According to DFT-r2SCAN, As<sub>O</sub> (next to 2 V) in hafnium vanadate (Pa-3, no. 205) (1 in 28) has a net μ<sub>spin</sub> per cell of 1 Bohr magnetons and a largest local magnetic moment (spin contribution) of 0.424 Bohr magnetons.
At the DFT-r2SCAN level, the (110) surface plane of Pb<sub>2</sub>Pt (Fm-3m, no. 225) shows a work function Φ of 4.0 eV.
According to DFT-r2SCAN, In<sub>2</sub>Li<sub>2</sub>Mg<sub>2</sub>NiRh (P-4m2, no. 115) has a spectral extent of optical hyperbolicity of 0.00 eV and an average interband contribution to Im(ε) in the 800–2500 nm range of 20.
According to DFT-HSE06, weberite-type Gd<sub>3</sub>NbO<sub>7</sub> (Cmcm, no. 63) has a computed bandgap of 4.3 eV.